HSE06 hybrid DFT gives RbCoO2 (space group I-42d) a calculated band gap of 2.8 eV.
DFT (PBEsol) gives YGaAlN$_3$ (space group No. 186) a calculated band gap of 1.9 eV.
SOGGA11 gives YZn$_2$Ga$_2$ (space group No. 69) a calculated band gap of 0.0 eV.
r2SCAN meta-GGA predicts that AgPuO$_3$ (space group No. 62) has a calculated band gap of 0.7 eV.
HSE06 hybrid DFT predicts that MgNa$_2$SnSSe$_3$ (space group No. 8) (at the lattice parameters of MgAg$_2$SnSSe$_3$) has a calculated band gap of 2.4 eV.
DFT (PBEsol) gives CaZn2Al2Ge2 (space group P-3m1) a calculated band gap of 0.0 eV.
PBE0 gives skutterudite CoAs$_3$ a calculated band gap of 1.1 eV. Experimentally, it has a band gap of 0.18 eV (polycrystal, approximate, thermal activation, hot-pressed, Hall coefficient vs temperature).
HSE06 hybrid DFT gives WZn$_2$Ag (space group No. 123) a calculated band gap of 0.0 eV.
GFN1-xTB (tight binding) predicts that ordered Sn$_{0.125}$Si$_{0.875}$ (space group No. 156) (remark: doubtful: so small a gap may close between the k-points) has a calculated band gap of 0.0 eV.
r2SCAN+SOC predicts that Ti$_3$C$_2$ (space group No. 167) (at the lattice parameters of Mo$_3$C$_2$) has a calculated band gap of 0.0 eV.
B1WC predicts that ordered Sn$_{0.25}$Si$_{0.75}$ (space group No. 156) ((0001)-plane biaxial strain: +1.5%) has a calculated band gap of 0.7 eV.
HSE06 hybrid DFT predicts that C$_8$H$_9$I$_3$O$_2$Te (space group No. 2) has a calculated band gap of 2.2 eV.
TASK predicts that Tl$_4$IrS$_4$ (space group No. 12) (remark: doubtful: a missing or small moment may come from starting with too little spin, or none) has a calculated band gap of 0.0 eV.
r2SCAN+U gives Ba$_2$CuWO$_6$ (space group No. 36) a calculated band gap of 2.0 eV.
r2SCAN+rVV10 predicts that SiSe$_4$ (space group No. 45) has a calculated band gap of 1.7 eV.
DFT (PBEsol) gives the (100) surface of ZnVO$_3$ (space group No. 62) (film 10.2 angstroms in thickness) a calculated band gap of 0.0 eV.